DFT results

We ran PET-MAD-S 1.6 (machine-learned potential) on Hf$_{2}$TiNb$_{3}$N$_{6}$ (P3m1) and found that its C$_{44}$ is 165.6 GPa and its Voigt-Reuss-Hill Poisson ratio ν$_{VRH}$ is 0.201.